First-principles data

Rb3Ho2BiS6 (C2/m, No. 12) / r²SCAN+rVV10 / me*: 0.67 m0